{"formula": "orthorhombic intermetallic BaAuInGa₂", "sg": "Imm2, no. 44", "xc": "r2SCAN", "cell volume per atom [Å3/atom]": 24.3}
{"formula": "Sc6GeTe5", "sg": "C2/m", "xc": "r2SCAN", "3d-projected local density of states at the Fermi level per eV per scandium atom": 1.15, "4s-projected local density of states at the Fermi level per eV per germanium atom": 0.003, "4p-projected local density of states at the Fermi level per eV per germanium atom": 0.037, "5s-projected local density of states at the Fermi level per eV per tellurium atom": 0.004, "5p-projected local density of states at the Fermi level per eV per tellurium atom": 0.058}